Calculated properties

## LaYS₂F₂ (space group No. 99)
r2SCAN+SOC results
S (undoped, τ ∝ 1/DOS, 900 K): -972 μV/K

## stannite-type Cu₂ZnSiS₄
r2SCAN+SOC results
S (undoped, τ ∝ 1/DOS, 900 K): -898 μV/K

## Cu₂CdGeTe₂S₂ (space group No. 5)
HSE06+SOC results
S (undoped, τ ∝ 1/DOS, 600 K): -792 μV/K
S (undoped, τ ∝ 1/DOS, 900 K): -529 μV/K

## Y3AgO6 (space group P-1)
r2SCAN+SOC results
remark: The undoped crystal's own electrons and holes change the coefficient by 10 μV/K or more up to 10¹⁸ per cm³ at 900 K, and the second set's often at heavier doping and lower temperature too. Those values hang on the gap, and on giving electrons and holes the same relaxation time. r2SCAN usually makes a gap too narrow. HSE06 gives these bands a gap of 2.47 eV
S (undoped, τ ∝ 1/DOS, 900 K): -454 μV/K

## ordered GeSe₀.₇₅S₀.₂₅ (space group No. 2)
HSE06+SOC results
S (undoped, τ ∝ 1/DOS, 900 K): -400 μV/K

## Sr3Al2Sn2 (space group Immm)
HSE06+SOC results
S (undoped, τ ∝ 1/DOS, 300 K): -7 μV/K
S (undoped, τ ∝ 1/DOS, 900 K): 3 μV/K

## CdGa4As4Se (space group R3m)
HSE06+SOC results
S (undoped, τ ∝ 1/DOS, 600 K): -872 μV/K
S (undoped, τ ∝ 1/DOS, 900 K): -576 μV/K

## LiGa (space group No. 227)
HSE06+SOC results
S (undoped, τ ∝ 1/DOS, 300 K): 112 μV/K
S (undoped, τ ∝ 1/DOS, 600 K): 95 μV/K
S (undoped, τ ∝ 1/DOS, 900 K): 80 μV/K